First-principles data

| formula | symmetry | theory | result |
|---|---|---|---|
| FeSn2 with Ag on 4 of 8 Fe sites | - | DFT-r2SCAN | volume change on forming from the elements -6.63 %; heat of formation 0.0486 eV/atom; energy above competing phases 0.052 eV/atom |
| SrNi5P3 | Cmcm | DFT-r2SCAN | energy above hull 0.0 meV/atom; cohesive energy 4.68 eV/atom; states at Fermi level 0.49 per eV per atom; unenhanced Sommerfeld coefficient 10.35 mJ/(mol K²); density 6.52 g/cm³ |